formula & symmetry & case & theory & remark & result \\
\hline
Mg5Zn & #123 & - & DFT-r2SCAN & - & zinc 3d density of states at the Fermi energy per eV per zinc atom 0.005 \\
Ca3MoO6 & #14 & - & DFT-r2SCAN & - & average self-force constant of Ca 136 N/m; average self-force constant of Mo 533 N/m; average self-force constant of O 187 N/m \\
GdPd2Si2 & I4/mmm & - & DFT-r2SCAN & - & average Bader volume of Gd 17.0 Å³; average Bader volume of Pd 18.8 Å³; average Bader volume of Si 15.7 Å³ \\
HoMg(110)/AlN(11-20) & - & - & r²SCAN+rVV10 & - & shortest distance across the interface 2.27 Å; dipole potential step across the interface 0.27 eV \\
PtB & R-3m & - & DFT-r2SCAN & - & number of 5d electrons per platinum atom in filled states 8.7; EF-referenced center of mass of the occupied Pt 5d partial DOS -4.20 eV; number of 2p electrons per boron atom in filled states 2.4; EF-referenced center of mass of the occupied B 2p partial DOS -5.72 eV \\
Zr3Zn2Al & #123 & - & DFT-r2SCAN & - & DOS(EF) 0.66 per eV per atom \\
TmAgSi & #189 & hole-type charge carriers & r²SCAN + spin-orbit coupling & The undoped crystal's own electrons and holes change the coefficient by 10 μV/K or more up to 10²¹ per cm³ at 300 K, up to 10²¹ at 600 K and up to 10²¹ at 900 K, and the second set's often at heavier doping and lower temperature too. Those values, of which some even have their sign reversed, hang on the overlap, and on giving electrons and holes the same relaxation time. r2SCAN can close a real gap. In the DFT code and without spin-orbit coupling, HSE06 gives these bands no gap & largest ratio of power factor to scattering time at 300 K 4.1 ×10¹⁰ W/(m K² s); largest ratio of power factor to scattering time at 600 K 9.3 ×10¹⁰ W/(m K² s); largest ratio of power factor to scattering time at 900 K 14 ×10¹⁰ W/(m K² s) \\
LaNb2N4 & #63 & - & DFT-r2SCAN & - & principal component of the electric field gradient at the lanthanum site -7.68 ×10²¹ V/m²; EFG asymmetry (La) 0.36; La quadrupolar coupling constant CQ (absolute value) 38.3 MHz; highest zero-field quadrupole resonance frequency of the La nuclei 8.09 MHz; principal component of the electric field gradient at the niobium site -9.40 ×10²¹ V/m²; EFG asymmetry (Nb) 0.02 \\
NZP-type RbZr2(PO4)3 & - & Ta_Zr center & r²SCAN with HSE06 band edges & - & ZPL energy for hole capture by the 0 charge state 4.76 eV; relaxation energy for hole capture in charge state 0 1.10 eV; average phonon energy ⟨ħω⟩ for hole trapping at a defect of charge 0 112 meV; lower bound on the Huang–Rhys factor S for hole capture in charge state 0 9.8; classical energy barrier for hole capture by multiphonon emission at charge 0 3.05 eV; peak emission energy Eem for hole capture at charge 0 (if radiative) 3.66 eV \\
EuPt2Si2 & I4/mmm & - & DFT-r2SCAN & - & interband part of Im ε(ω) at a photon energy of 3 eV 7.1; interband part of Im ε(ω) at a photon energy of 5 eV 6.6 \\
Cr2TiN2 & #12 & - & DFT-r2SCAN & - & atomic volume 10.3 Å³ per atom \\
V5CrAl2 & #139 & - & DFT-r2SCAN & - & DOS(EF) 0.58 per eV per atom \\
Ti3IrN (0 1 1) surface & #63 & - & DFT-r2SCAN & - & surface energy 2.25 J m⁻² \\
BaIrAl2 & #160 & - & DFT-r2SCAN & - & D(EF) with spin-orbit interaction 0.44 per eV per atom \\
In2O3(100)/Ca2ZnN2(001) & - & - & r²SCAN+rVV10 & - & shortest distance across the interface 2.05 Å \\
Hf3Cr2Mn7 & #166 & - & DFT-r2SCAN & - & max. atomic-sphere spin moment ms 3.10 μ_B \\
PtS2 & #227 & calculated at 600 K & DFT-r2SCAN & - & ω at 50% κph accumulation 50 cm⁻¹; ω at 90% κph accumulation 115 cm⁻¹ \\
Rh3Sn2Ge & #63 & - & DFT-r2SCAN & - & D(EF) with spin-orbit interaction 0.36 per eV per atom \\
211 MAX phase Nb2AlC & - & - & DFT-r2SCAN & - & lowest optical phonon frequency at Γ (imaginary shown as negative) 85.70 cm⁻¹ \\
ordered Mg0.5Zn0.5S & #8 & electron carriers & HSE06 + spin-orbit coupling & - & thermoelectric power (TEP) at 300 K with doping of 1e+18 per cubic centimetre -309 uV/K; thermoelectric power (TEP) at 300 K with doping of 1e+19 per cubic centimetre -132 uV/K; thermoelectric power (TEP) at 300 K with doping of 1e+20 per cubic centimetre -35 uV/K \\
PtIn & #194 & - & DFT-r2SCAN & - & atomic volume 20.3 Å³ per atom \\
Ba2Pd2Sb & C2/c & - & r²SCAN+rVV10 & - & barium 5d density of states at the Fermi energy per eV per barium atom 0.42; palladium 4d density of states at the Fermi energy per eV per palladium atom 0.29; antimony 5s density of states at the Fermi energy per eV per antimony atom 0.030; antimony 5p density of states at the Fermi energy per eV per antimony atom 0.77 \\
SrCa2Se3 & #164 & - & MACE-MPA-0+D3(BJ) (machine-learned potential) & - & lowest optical phonon frequency at Γ (imaginary shown as negative) 83.80 cm⁻¹ \\
Sr3P3N7 & #13 & hole-type charge carriers & HSE06 + spin-orbit coupling & - & thermoelectric power (TEP) at 300 K with doping of 1e+18 per cubic centimetre 650 uV/K; thermoelectric power (TEP) at 300 K with doping of 1e+19 per cubic centimetre 452 uV/K; thermoelectric power (TEP) at 300 K with doping of 1e+20 per cubic centimetre 258 uV/K; thermoelectric power (TEP) at 300 K with doping of 1e+21 per cubic centimetre 81 uV/K \\
SrZn2P2(0001)/Mg2Ge(111) heterojunction & - & - & r²SCAN+rVV10 with HSE06 band edges & - & valence band discontinuity ΔEv (positive if higher in the film) -0.50 eV; conduction band discontinuity ΔEc (positive if higher in the film) 0.52 eV \\
ordered Hf0.5Zr0.5Ag3 & #25 & - & DFT-r2SCAN & - & elastic modulus c11 215 GPa; elastic modulus c12 81.0 GPa; elastic modulus c13 70.8 GPa; elastic modulus c22 173 GPa; elastic modulus c23 111 GPa; elastic modulus c33 196 GPa \\
Na2Cd2TeO6 & C2/m & - & DFT-r2SCAN & - & number of 4d electrons per cadmium atom in filled states 9.9; normalized first moment of the occupied Cd 4d projected density of states about the VBM -6.56 eV; number of 5s electrons per tellurium atom in filled states 0.7; normalized first moment of the occupied Te 5s projected density of states about the VBM -9.25 eV; number of 5p electrons per tellurium atom in filled states 1.3; normalized first moment of the occupied Te 5p projected density of states about the VBM -4.90 eV \\
AuGeAs & #5 & - & DFT-r2SCAN & - & average self-force constant of Au 163 N/m; average self-force constant of Ge 177 N/m; average self-force constant of As 184 N/m \\
amorphous Hf61Ta17Zr17Pb5 oxide & - & - & r²SCAN+rVV10 & a learned potential made the glass & glass-limit thermal conductivity at 300 K from Cahill's formula 0.86 W/(m·K); κ_min (Cahill-Pohl, high-T limit) 0.94 W/(m·K); longitudinal wave velocity 4.51 km s⁻¹; transverse sound velocity 2.38 km s⁻¹ \\
HgZn3S2Se2 & #25 & - & DFT-PBEsol & - & hole effective mass (harmonic mean over directions) 0.206 m_e; GH 25.58 GPa; Young's modulus (Voigt–Reuss–Hill average) 68.09 GPa; VRH Poisson's ratio 0.331; longitudinal sound velocity vl (polycrystalline) 4.180 km s⁻¹ \\
monolayer ZrS2 on a NbN(100) electrode & - & - & r²SCAN+rVV10 & - & Wad (unrelaxed) 1.79 J m⁻²; equilibrium interlayer distance deq 2.55 Å; contact work function 3.20 eV; vacuum level (VL) shift due to the added sheet 2.00 eV \\
SmH2Br & #166 & - & r²SCAN+rVV10 & 4f levels left out & ΔE_hull 0.0 meV atom⁻¹; mass density 5.82 g/cm^3 \\